NbVNi in Cmcm, #63 | DFT (PBE) | net moment 0.00 μB/atom
ScNbO4 in C2 | r2SCAN meta-GGA | net moment 0.00 μB/atom
Cs₂NaMnCl₆ in P4₂/mnm, #136 | DFT (PBE) | net moment 0.40 μB/atom
cubic perovskite rubidium magnesium fluoride in Pm3̄m, #221 | HSE06 hybrid DFT | net moment 0.00 μB/atom
dysprosium arsenate in I4₁/amd, #141 | r2SCAN meta-GGA (remark: 4f moments left out) | net moment 0.00 μB/atom
SnICl in P2₁/m, #11 | rev-vdW-DF2 | net moment 0.00 μB/atom
SrMo₂N₂ in R3̄m, #166 | DFT (PBEsol) | net moment 0.00 μB/atom
HfIrSi in P-62m | DFT (PBEsol) | net moment 0.00 μB/atom